According to B3LYP, HgCs$_2$Cl$_4$ (Pnma, no. 62) has a conventional cell volume (28 atoms) of 1160 Å³.
According to B3LYP, SnP$_2$S$_6$ (R3, no. 146) (remark: it relaxed far from the starting structure) has a unit cell volume (hexagonal axes) of 1101 Å³, a number of formula units Z of 3 and a volume per atom of 40.77 Å³.
At the LDA level, Sn$_3$Y (Pm$\bar{3}$m, no. 221) shows a volume of the conventional unit cell of 97.51 Å³ and a number of formula units Z of 1.
According to r²SCAN+U, FeZrF6 (P-1) has a volume of the conventional unit cell of 124.5 Å³, a number of formula units Z of 1 and a volume per atom of 15.56 Å³.